Simulation summary

r2SCAN+rVV10 predicts that TiO2(B) (C2/m) has a unit cell volume of 283.9 Å³ and a number of formula units Z of 8.
PET-MAD-S 1.6 (machine-learned potential) predicts that ordered Cd0.25Mg0.75S0.25Te0.75 (Pmm2) has a unit cell volume (8 atoms) of 247.0 Å³.
MS2 gives CuAu-ordered Ga2AsP a unit cell volume of 87.26 Å³, a number of formula units Z of 1 and a volume per atom of 21.81 Å³.
PW91 predicts that Cu2BaS2 (I4/mmm) has a unit cell volume (10 atoms) of 195.9 Å³ and a volume per atom of 19.59 Å³.
LDA predicts that TlCaI3 (P21/m) has a unit cell volume (10 atoms) of 376.1 Å³.
PBEsol predicts that Cu8Te3SeS4 (P1) has a unit cell volume of 305.3 Å³ and a number of formula units Z of 1.
PBEsol gives CdCu2GeSe2Te2 (Fmm2) a unit cell volume (32 atoms) of 807.2 Å³.
r2SCAN predicts that ZnIn2SnO6 (R-3) has a unit cell volume (hexagonal axes, Z = 3) of 370.8 Å³.
vdW-DF-cx gives copper indium oxide (CuInO2) (R3m) a unit cell volume (hexagonal axes, 12 atoms) of 165.8 Å³.
r2SCAN predicts that WBaRaO5 (Pnma) has a unit cell volume of 508.2 Å³ and a number of formula units Z of 4.
r2SCAN+U gives MnNiZnO4 (P4122) a unit cell volume of 283.6 Å³ and a number of formula units Z of 4.
r2SCAN predicts that HgK2Br3Cl (Cm) has a unit cell volume of 461.5 Å³ and a number of formula units Z of 2.
PET-OMat-S (machine-learned potential) predicts that HfZr7C3N5 (Cm) has a unit cell volume of 397.5 Å³ and a number of formula units Z of 2.
PET-OMAD-S (machine-learned potential) predicts that Cu8SiGe (P4/m) has a unit cell volume of 117.5 Å³, a number of formula units Z of 1 and a volume per atom of 11.75 Å³.
PBE predicts that ZnTe (F-43m) has a unit cell volume of 235.7 Å³, a number of atoms in the cell of 8 and a volume per atom of 29.46 Å³.
r2SCAN gives Cd5ZnS4Se2 (Cm) a unit cell volume (Z = 2) of 611.1 Å³.
PET-MAD-S 1.6 (machine-learned potential) predicts that Hg2Cd3Se5 (Imm2) has a unit cell volume of 584.6 Å³ and a number of formula units Z of 2.
r2SCAN+rVV10 gives Zr3TiS8 (R-3m) a unit cell volume (hexagonal axes, 36 atoms) of 812.5 Å³.
HSE06 gives MgCoNi3O8 (R-3m) a unit cell volume (hexagonal axes, 39 atoms) of 391.0 Å³ and a volume per atom of 10.03 Å³.
r2SCAN gives GaAcN2 (P4/nmm) a unit cell volume (Z = 2) of 118.2 Å³.
PBE+D3(BJ) predicts that SnTa2S6 (C2/m) has a unit cell volume of 356.7 Å³ and a number of formula units Z of 2.
LAK gives zirconium monosilicide (ZrSi) (Cmmm) a unit cell volume (Z = 2) of 75.00 Å³ and a volume per atom of 18.75 Å³.
r2SCAN gives IrCo2TiSi5 (P3m1) a unit cell volume of 125.7 Å³ and a number of formula units Z of 1.
BLYP gives cyclohexasulfur (sulfur) (remark: it relaxed far from the starting structure) a unit cell volume (hexagonal axes, 18 atoms) of 2881 Å³.